monoclinic Sn2PtPdHf2 in #6
functional: r2SCAN shifted to the HSE06 gap
refractive index nearly perpendicular to (100) at a wavelength of 589 nm: 6.01
refractive index n along [010] at λ = 589 nm: 6.08
refractive index n for 589 nm light polarised at 4° to the c axis: 6.16

tetragonal CuSr15Ge16O48 in #107
functional: r2SCAN
remark: the magnetic order is undecided
largest atomic magnetic moment: 0.63 μ_B
saturation magnetic polarisation Js: 0.01 T
energy of the lowest non-ferromagnetic order relative to the ferromagnetic state: 0.0 meV per magnetic atom

orthorhombic Ga3Cu2NiZrHf2 in #38
functional: r2SCAN
electric field gradient (EFG) Vzz at hafnium nuclei: -20.3 ×10²¹ V/m²
electric field gradient asymmetry η at the hafnium nucleus: 0.27
magnitude of CQ(Hf): 1656 MHz
highest ν_NQR(Hf): 352 MHz
electric field gradient (EFG) Vzz at zirconium nuclei: -8.22 ×10²¹ V/m²
electric field gradient asymmetry η at the zirconium nucleus: 0.43

tetragonal Pd2PrAs2 in #139
functional: r2SCAN
plasma frequency ωp: 4.5 eV
vF,rms: 0.71 ×10⁶ m/s
electron–phonon coupling-weighted log-average phonon energy ħω_log: 8.2 meV
Allen–Dynes root-mean-square phonon frequency ω2: 12 meV
product λ⟨ω²⟩ of electron-phonon coupling strength and mean-square phonon energy: 77 meV²
phonon energy at which the cumulative electron-phonon coupling λ(ω) reaches half its total: 7.0 meV

Y2Sc3Ga4 in P21/c
functional: r2SCAN
per-atom electron population of the occupied Y(4d) states: 2.0
band center ε_4d − EF of occupied Y states: -1.59 eV
per-atom electron population of the occupied Sc(3d) states: 1.7
band center ε_3d − EF of occupied Sc states: -1.27 eV
per-atom electron population of the occupied Ga(4s) states: 1.2
band center ε_4s − EF of occupied Ga states: -6.16 eV

Ca2AuGa5 in Cmcm
functional: r2SCAN
Fermi-level DOS including spin-orbit effects: 0.33 per eV per atom

trigonal SnLiRbCl6 in #149
functional: PBEsol
static εr: 6.1

α-W(110) covered by NbIr3(110)
functional: r2SCAN+rVV10
ideal work of separation: 5.95 J m⁻²
shortest nearest-neighbor distance across the interface: 2.51 Å
V_CPD: -0.373 eV

ilmenite-type NbLiO3, electrons
functional: r2SCAN+SOC
S (300 K, doping 1e+18 cm⁻³): -793 uV/K
S (300 K, doping 1e+19 cm⁻³): -594 uV/K
S (300 K, doping 1e+20 cm⁻³): -396 uV/K
S (300 K, doping 1e+21 cm⁻³): -198 uV/K

monoclinic SnHfSr2O6 in #12
functional: MACE-MPA-0 (machine-learned potential)
remark: without LO-TO splitting
highest optical phonon frequency at Γ: 734 1/cm

tetragonal AuCuPtSc in #119
functional: r2SCAN
real dielectric function ε1(633 nm): 6.8
ε2 at 633 nm: 27

ScMgNb in P4/nmm, spin-orbit: if heavy
functional: r2SCAN
Allen-Dynes logarithmic average frequency ωln (r2SCAN, any SOC correction included): 16.8 meV
intrinsic London penetration depth from r²SCAN, with any correction for spin-orbit coupling: 73 nm
intrinsic coherence length ξ0 (r²SCAN, SOC-corrected where applicable): 333 nm
r2SCAN Fermi-surface spread of the superconducting gap Δk, including any spin-orbit correction: 200 %
λ⟨ω²⟩ (r2SCAN, with any SOC correction): 170 meV²

monoclinic SnTiS4 in #12
functional: HSE06+SOC
electron band mass: 0.50 m0

K2HfTeSe2 in Cmcm
functional: r2SCAN
r2SCAN gap without SOC: 1.36 eV

rhombohedral YTm3Li4S8 in #166
functional: r2SCAN
electron band mass: 0.52 m0

monoclinic La2Cl5 in #11
functional: r2SCAN+rVV10 shifted to the HSE06 gap
principal refractive index at 589 nm (11° from a): 1.65
refractive index n along [010] at λ = 589 nm: 1.74
refractive index n for 589 nm light polarised at 13° to the c axis: 2.03

rhombohedral PdZnO3 in #148
functional: r2SCAN
ΔE(VB1–VB2): 0.17 eV

rhombohedral Ga5InBAs7 in #160, uniaxial [0001] strain of -1.5%
functional: r2SCAN
cell parameter a: 3.983 Å
unit-cell edge length c: 67.48 Å
density: 5.367 g/cm³
average nearest-neighbor distance: 2.375 Å
smallest first-neighbour distance of gallium: 2.409 Å
longest Ga bond length in the first coordination shell: 2.438 Å

monoclinic PuMnPb2O6 in #12
functional: r2SCAN+U
Mn-projected spin moment magnitude from a calculation with spin-orbit coupling: 3.34 μ_B
Pu-projected spin moment magnitude from a calculation with spin-orbit coupling: 2.53 μ_B

monoclinic TlLiNaF5 in #15
functional: HSE06
computed energy band gap: 5.15 eV

tetragonal Zr4SrBa3O12 in #137
functional: r2SCAN
energy relative to competing phases: 10 meV per atom

orthorhombic PtSi in Pnma, +1.5% biaxial strain in the (100) plane
functional: SevenNet-l3i5 (machine-learned potential)
minimum optical phonon frequency ω_min at the Γ point (imaginary modes negative): -46.44 1/cm

Rb4Mn3F10 in I4/mmm
functional: r2SCAN+U
Néel temperature TN: 56 K
mean-field ordering temperature: 97 K
Curie–Weiss θ: -103 K
bandwidth of the spin-wave dispersion: 11 meV
maximum magnon velocity v_max: 4.0 km/s

rhombohedral InK2SbI6 in #146
functional: PET-OMAD-S (machine-learned potential)
formation energy from the elements: -0.94 eV/atom